HSE06 hybrid DFT predicts that Y₅Ru₂O₁₂ [C2/m, monoclinic] (remark: other calculations of this phase find no net moment) has a total magnetic moment of 5.00 μB/formula unit.

r2SCAN meta-GGA gives Cu3SbTe4 [I-42m] a total spin moment of 0.00 μB/formula unit.

r2SCAN+rVV10 predicts that cadmium antimonide [Fm-3m, cubic] has a total spin moment per formula unit of 0.00 μB.

r2SCAN meta-GGA predicts that Ba₂₄Hf₅ReO₃₆ [P-3, trigonal] (remark: the magnetic order is undecided) has a magnetic moment of 3.00 μB/formula unit.